{"formula": "monoclinic intermetallic Cu₁₁Ga₉", "sg": "C2/m, #12", "xc": "r2SCAN", "Cu–Ga nearest-neighbor distance [Å]": 2.41, "first-neighbor distance r(Cu–Cu) [Å]": 2.42}
{"formula": "orthorhombic strontium platinum silicide Sr₃Pt₂Si₂", "sg": "Immm, #71", "xc": "r2SCAN", "Pt–Si nearest-neighbor distance [Å]": 2.37, "Sr–Si nearest-neighbor distance [Å]": 3.22, "Sr–Pt nearest-neighbor distance [Å]": 3.33}
{"formula": "triclinic KV(CO₃)₂", "sg": "P1̄, #2", "xc": "r²SCAN+U", "C–O nearest-neighbor distance [Å]": 1.27, "V–O nearest-neighbor distance [Å]": 1.97, "K–O nearest-neighbor distance [Å]": 2.72}
{"formula": "BiOF", "sg": "Pbcm", "xc": "r2SCAN", "Bi–O nearest-neighbor distance [Å]": 2.25, "Bi–F nearest-neighbor distance [Å]": 2.50}
{"formula": "orthorhombic potassium lithium fluoride K₃Li₂F₆", "sg": "Fmmm, #69", "xc": "r2SCAN", "Li–F nearest-neighbor distance [Å]": 1.84, "K–F nearest-neighbor distance [Å]": 2.61}
{"formula": "hexagonal magnesium platinum aluminum germanide Mg₃PtAl₃Ge₂", "sg": "P6̄2m, #189", "xc": "r2SCAN", "Pt–Al nearest-neighbor distance [Å]": 2.59, "Al–Ge nearest-neighbor distance [Å]": 2.61, "Mg–Pt nearest-neighbor distance [Å]": 2.71}
{"formula": "monoclinic thallium manganese bromide Tl₂Mn₃Br₈", "sg": "C2/m, #12", "xc": "r²SCAN+U+rVV10", "Mn–Br nearest-neighbor distance [Å]": 2.65, "Tl–Br nearest-neighbor distance [Å]": 3.22}
{"formula": "orthorhombic potassium yttrium mercury selenide KYHgSe₃", "sg": "Cmcm, #63", "xc": "r²SCAN+rVV10", "Hg–Se nearest-neighbor distance [Å]": 2.59, "Y–Se nearest-neighbor distance [Å]": 2.90, "K–Se nearest-neighbor distance [Å]": 3.30}
{"formula": "monoclinic intermetallic La₈Co₃Zn₂", "sg": "P2/m, #10", "xc": "r2SCAN", "La–Co nearest-neighbor distance [Å]": 2.29, "La–Zn nearest-neighbor distance [Å]": 3.08}
{"formula": "rhombohedral Hg₃SbBr", "sg": "R3̄c, #167", "xc": "r²SCAN+rVV10", "Hg–Sb nearest-neighbor distance [Å]": 2.82, "Hg–Br nearest-neighbor distance [Å]": 3.08}
{"formula": "tetragonal intermetallic ScZr₉In₂", "sg": "P4/mmm, #123", "xc": "r2SCAN", "first-neighbor distance r(Zr–Zr) [Å]": 3.14, "Sc–Zr nearest-neighbor distance [Å]": 3.17, "Zr–In nearest-neighbor distance [Å]": 3.17}
{"formula": "rhombohedral RaHf(BO₃)₂", "sg": "R3̄c, #167", "xc": "r2SCAN", "B–O nearest-neighbor distance [Å]": 1.37, "Hf–O nearest-neighbor distance [Å]": 2.07, "Ra–O nearest-neighbor distance [Å]": 2.94}
{"formula": "tetragonal intermetallic Rh₃In", "sg": "I4/mmm, #139", "xc": "r2SCAN", "Rh–In nearest-neighbor distance [Å]": 2.76, "first-neighbor distance r(Rh–Rh) [Å]": 2.76}
{"formula": "monoclinic intermetallic HfNb₈", "sg": "C2/m, #12", "xc": "r2SCAN", "first-neighbor distance r(Nb–Nb) [Å]": 2.82, "Hf–Nb nearest-neighbor distance [Å]": 2.97}
{"formula": "tetragonal intermetallic MgPtAuZn", "sg": "I4̄m2, #119", "xc": "r2SCAN", "Mg–Au nearest-neighbor distance [Å]": 2.76, "Mg–Pt nearest-neighbor distance [Å]": 2.76, "Pt–Zn nearest-neighbor distance [Å]": 2.76}
{"formula": "LaAu3Al4", "sg": "P4/mmm", "xc": "r2SCAN", "Au–Al nearest-neighbor distance [Å]": 2.59, "La–Au nearest-neighbor distance [Å]": 3.34}
{"formula": "Ba5Rh2", "sg": "C2/c", "xc": "r2SCAN", "Ba–Rh nearest-neighbor distance [Å]": 3.00}
{"formula": "rhombohedral diyttrium tritelluride", "sg": "R3̄, #148", "xc": "r²SCAN+rVV10", "Y–Te nearest-neighbor distance [Å]": 3.04}
{"formula": "triclinic IrSi₃P₂", "sg": "P1, #1", "xc": "r2SCAN", "Si–P nearest-neighbor distance [Å]": 2.25, "first-neighbor distance r(Si–Si) [Å]": 2.29, "Ir–Si nearest-neighbor distance [Å]": 2.36}
{"formula": "orthorhombic intermetallic YScCu₁₀", "sg": "Pmmm, #47", "xc": "r2SCAN", "first-neighbor distance r(Cu–Cu) [Å]": 2.43, "Sc–Cu nearest-neighbor distance [Å]": 2.77, "Y–Cu nearest-neighbor distance [Å]": 2.87}
{"formula": "monoclinic intermetallic Hf₄Pd₂In₅", "sg": "P2/m, #10", "xc": "r2SCAN", "first-neighbor distance r(Pd–Pd) [Å]": 2.72, "Hf–Pd nearest-neighbor distance [Å]": 2.75, "Pd–In nearest-neighbor distance [Å]": 2.83, "first-neighbor distance r(In–In) [Å]": 2.98}
{"formula": "trigonal Tl₃Mn₂GeCl₉", "sg": "P3̄m1, #164", "xc": "r²SCAN+U+rVV10", "Mn–Cl nearest-neighbor distance [Å]": 2.49, "Ge–Cl nearest-neighbor distance [Å]": 2.59, "Tl–Cl nearest-neighbor distance [Å]": 3.56}
{"formula": "monoclinic gallium aluminum nitride GaAl₃N₄", "sg": "Pm, #6", "xc": "r2SCAN", "Al–N nearest-neighbor distance [Å]": 1.88, "Ga–N nearest-neighbor distance [Å]": 1.93}
{"formula": "cubic intermetallic Sc₆Ni₁₃Ga₄", "sg": "Im3̄m, #229", "xc": "r2SCAN", "Ni–Ga nearest-neighbor distance [Å]": 2.41, "Sc–Ni nearest-neighbor distance [Å]": 2.54}